| formula | symmetry | case | functional | result |
|---|---|---|---|---|
| ordered In0.25Ga0.25Al0.5N | No. 82 | - | DFT-PBEsol | CBM effective mass 0.21 m_e |
| ordered GaSe0.5S0.5 | No. 160 | 2D sheet, 2 layers | DFT-PBE | calculated direct gap E_g,dir 1.736 eV |
| WC-type hafnium monosulfide | No. 187 | - | optB88-vdW | lowest q = 0 optical phonon frequency ν_opt (minus sign if imaginary) 297.1 1/cm |
| Ge2Os3RuTi2 | No. 129 | - | DFT-r2SCAN | bulk modulus B_0 270 GPa |
| AgCrF5 | No. 10 | - | r2SCAN+U | net magnetic moment μ 0.0 μ_B/atom |
| ErPdSi | Imm2 | - | DFT-PBE | density 9.01 g/cm^3; DOS at the Fermi level 0.58 per eV per atom |
| CsCuSe | No. 63 | - | DFT-r2SCAN | cell volume per atom 35 Å³/atom |
| Be (beryllium) | No. 194 | +0.75% biaxial strain in the (10-10) plane | DFT-PBE | electronic DOS in a window of about ±0.2 eV centered on the Fermi energy 0.060 states/eV per atom; direction-averaged Drude plasma frequency 5.553 eV; orientationally averaged ρλ figure of merit 20.04 10⁻¹⁶ Ω m²; E(ε) − E(0) 0.856 meV per atom; half-trace of the in-plane stress tensor (compression negative) 2.421 GPa |